DFT results

1. Ga-I: PET-OMat-S (machine-learned potential) volume of the unit cell (8 atoms) 162.1 Å³, volume per atom 20.27 Å³